Simulation summary

Calculations on wurtzite AlN with r²SCAN yield a cell volume (4 atoms) of 41.61 Å³.
With r2SCAN+rVV10, we obtain for Cs2HgS2 (space group Pbam) a cell volume of 362.9 Å³ and a number of formula units Z of 2.